r2SCAN+rVV10 predicts that orthorhombic LaScO3(001) on a cubic SrZrO3(110) substrate has a work of separation of 3.14 J m-2 and a closest atomic contact across the interface of 2.07 Å. r2SCAN predicts that a (001) slab of moganite (SiO2) (outermost layer O, subsurface Si) has a filled surface-state level above E_v of 2.71 eV, a surface LUMO depth below the bulk conduction band minimum of 1.16 eV and a direction-averaged surface stress (tensile positive) of 0.7 N/m. r2SCAN gives AgTaTi2 (P4/mmm) a Fermi-level DOS including spin-orbit effects of 0.70 per eV per atom. r2SCAN gives TaBa3NaO6 (R-3c) (at 300 K) a 50% thermal conductivity accumulation frequency at 100 nm grain size of 59 1/cm and a 90% thermal conductivity accumulation frequency at 100 nm grain size of 199 1/cm. r2SCAN gives B2NAs (P-4m2) (-0.8% uniaxial strain along [001]) a softest optical mode frequency at q = 0 (negative if unstable) of 322.6 1/cm. r2SCANh gives Al2B3P4Sb (R3m) a theoretical direct band gap of 1.802 eV. r2SCAN+rVV10 gives C16H12FeN6S4 (P21/c) a Fe 3d partial density of states at the Fermi level per eV per Fe atom of 2.29, a C 2p partial density of states at the Fermi level per eV per C atom of 0.14, a N 2p partial density of states at the Fermi level per eV per N atom of 0.084, a H 1s partial density of states at the Fermi level per eV per H atom of 0.00 and a S 3p partial density of states at the Fermi level per eV per S atom of 0.035. r2SCAN+rVV10 with HSE06 band edges gives a tetragonal LaCuOS(101)/tetragonal LaCuOSe(101) heterostructure, coincidence cell 3 a barrier height for holes going from LaCuOS to LaCuOSe of -0.377 eV and a barrier height for electrons going from LaCuOSe to LaCuOS of -0.144 eV. r2SCAN + spin-orbit coupling gives hole carriers in BaS3O9 (P21) (remark: The holes are so heavy that they may hop rather than move in bands, which the calculation assumes) a 300 K Seebeck coefficient when doped to 1e+18 carriers per cubic centimeter of 792 uV/K, a 300 K Seebeck coefficient when doped to 1e+19 carriers per cubic centimeter of 593 uV/K, a 300 K Seebeck coefficient when doped to 1e+20 carriers per cubic centimeter of 394 uV/K and a 300 K Seebeck coefficient when doped to 1e+21 carriers per cubic centimeter of 191 uV/K. r2SCAN+rVV10 predicts that monolayer MoSe2 on a TaSe2 electrode has a rigid work of separation of 0.311 J m-2, a monolayer–substrate separation of 3.42 Å, a WF of the contact of 5.61 eV and a change in vacuum level upon adsorption of the 2D material of -0.205 eV. r2SCAN+rVV10 gives C12H8O10P2W2 (P-1) a stiffness matrix element C11 of 20.1 GPa, a stiffness matrix element C12 of 4.8 GPa, a stiffness matrix element C13 of 7.4 GPa, a stiffness matrix element C22 of 21.4 GPa, a stiffness matrix element C23 of 10.3 GPa and a stiffness matrix element C33 of 25.0 GPa. r2SCAN+rVV10 gives hexagonal NbSi2(10-10) on an orthorhombic AgCuS(010) substrate (remark: this method failed a lab check: work of separation) a work of separation of 1.99 J m-2. Measurements on ZrSi2 (orthorhombic, Cmcm) find a formation enthalpy of -159.4 kJ/mol (298 K). r2SCAN gives ZrSi2 (Cmmm) an enthalpy of formation of -0.56 eV atom⁻¹. r2SCAN+rVV10 gives K2AtBr5 (P-1) an electron band mass of 0.89 mₑ. r2SCAN predicts that chalcopyrite SnBeAs2(101) (I-42d) (outermost layer a half-occupied layer of As, subsurface Sn) has a surface LUMO depth below the bulk conduction band minimum of 0.42 eV and a direction-averaged surface stress (tensile positive) of 1.9 N/m. r2SCAN predicts that InZn3Sc2 (Fmmm) has an average Bader charge of Sc of 1.45 e, an average Bader charge of Zn of -0.66 e and an average Bader charge of In of -0.93 e.